DFT results

FeIr3 in P4/mmm, +1.2% biaxial strain in the (110) plane by DFT-LDA → magnetic moment 0.0 μB/atom